{"formula": "ScLiSTe", "sg": "R-3m, No. 166", "xc": "DFT-PBEsol", "bulk elastic modulus [GPa]": 53}
{"formula": "Y3AlB", "sg": "Pm-3m, No. 221", "xc": "DFT (r2SCAN)", "bulk elastic modulus [GPa]": 62}
{"formula": "ScHf2Rh3", "sg": "P4/mmm, No. 123", "xc": "hybrid DFT (HSE06)", "bulk elastic modulus [GPa]": 163}
{"formula": "CaCdBi2S4Br2", "sg": "C2/m, No. 12", "xc": "MACE-MPA-0 (machine-learned potential)", "bulk elastic modulus [GPa]": 32}
{"formula": "TiV3Ge2C2", "sg": "P3m1, No. 156", "xc": "DFT (r2SCAN)", "bulk elastic modulus [GPa]": 188}
{"formula": "Cu4ZrTe4", "sg": "I-42m, No. 121", "xc": "DFT (r2SCAN)", "bulk elastic modulus [GPa]": 55}
{"formula": "RhSbS", "sg": "P213", "xc": "DFT (r2SCAN)", "bulk elastic modulus [GPa]": 131}
{"formula": "TaV3Pt4Al4", "sg": "P-43m, No. 215", "xc": "PET-OMat-S (machine-learned potential)", "bulk elastic modulus [GPa]": 147}
{"formula": "ScRe2", "sg": "P63/mmc, No. 194", "xc": "DFT (r2SCAN)", "bulk elastic modulus [GPa]": 239}
{"formula": "LaPtSb", "sg": "F-43m, No. 216", "xc": "DFT (r2SCAN)", "bulk elastic modulus [GPa]": 92}
{"formula": "Cu3AsSe4", "sg": "P-43m", "xc": "DFT (r2SCAN)", "bulk elastic modulus [GPa]": 69}
{"formula": "Sc3Zr", "sg": "Pmmn", "xc": "DFT-PBEsol", "bulk elastic modulus [GPa]": 67}
{"formula": "C14H12BrClOS", "sg": "P1, No. 1", "xc": "r2SCAN+rVV10", "bulk elastic modulus [GPa]": 11}
{"formula": "ThAl4C4", "sg": "I4/m, No. 87", "xc": "DFT (r2SCAN)", "bulk elastic modulus [GPa]": 172}
{"formula": "NbVSe4", "sg": "P2/m", "xc": "r2SCAN+rVV10", "bulk elastic modulus [GPa]": 37}
{"formula": "BiZnInS4", "sg": "Imma, No. 74", "xc": "DFT (r2SCAN)", "bulk elastic modulus [GPa]": 70}